Simulation summary

Tl2RuOF5 [I4mm, No. 107]
functional: DFT-r2SCAN
E_f: -1.88 eV/atom

CuIrSnS4 [Imma, No. 74]
functional: DFT-PBEsol
E_f: -0.51 eV/atom

Ba3Sr3As2P4(11-20) slab [P-62m, No. 189], half a plane of Sr termination above 2 Ba
functional: r2SCAN+rVV10
electron work function: 2.40 eV

cesium beryllium borate fluoride [R32, No. 155]
functional: DFT-r2SCAN
electron effective mass m*: 0.52 m0